With PBEsol, we obtain for FeCoPt4Ni6 (Immm) a volume of the conventional unit cell (24 atoms) of 292.5 Å³ and a volume per atom of 12.19 Å³.

With PET-MAD-S 1.6+D3(BJ) (machine-learned potential), we obtain for InGaO2 (R3m) a volume of the conventional unit cell (hexagonal axes) of 176.3 Å³ and a number of formula units Z of 3.

With rev-vdW-DF2, we obtain for Lu4SiCCl4 (P2/m) a volume of the conventional unit cell of 221.1 Å³, a number of atoms in the cell of 10 and a volume per atom of 22.11 Å³.

Calculations on ZrSe3 (P2_1/m) with rev-vdW-DF2 yield a volume of the conventional unit cell of 190.8 Å³ and a number of formula units Z of 2.

With r²SCAN+rVV10, we obtain for LaIn2Bi2 (Cmcm) a volume of the conventional unit cell (Z = 4) of 592.8 Å³ and a volume per atom of 29.64 Å³.

With CHGNet 0.3.0 (machine-learned potential), we obtain for ZnBeSe2 (I-42d) a volume of the conventional unit cell (Z = 4) of 320.3 Å³.

With PET-OMat-S (machine-learned potential), we obtain for TiTaNb (P3m1) a volume of the conventional unit cell of 53.69 Å³ and a number of atoms in the cell of 3.

With r2SCAN, we obtain for Fe3Co2Ir3 (P4/mmm) a volume of the conventional unit cell of 100.7 Å³ and a number of atoms in the cell of 8.

With PBEsol, we obtain for SrCdCr2O8 (I-4m2) a volume of the conventional unit cell of 337.0 Å³, a number of formula units Z of 2 and a volume per atom of 14.04 Å³.

With PBE+U, we obtain for cubic perovskite LiWO3 (Pm-3m) a volume of the conventional unit cell of 58.85 Å³, a number of atoms in the cell of 5 and a volume per atom of 11.77 Å³.

Calculations on InVO4 (P-1) with r2SCAN yield a volume of the conventional unit cell of 136.1 Å³, a number of atoms in the cell of 12 and a volume per atom of 11.34 Å³.

Calculations on HfSnS4 (R-3m) with SevenNet-0 (machine-learned potential) yield a volume of the conventional unit cell (hexagonal axes) of 380.5 Å³ and a number of atoms in the cell of 18.